DFT-PBEsol predicts that BaScAl in P4/nmm has a computed band gap of 0.00 eV.
LDA+SOC gives MgCrO2 in P4/mmm, No. 123 (remark: not the ground state) a computed band gap of 0.00 eV.